crystal  symmetry  theory  calculated bandgap [eV]
NpPb2O5  #71  r2SCAN+U  2.1
Sr3AgO4  P4/mmm  HSE06  0.0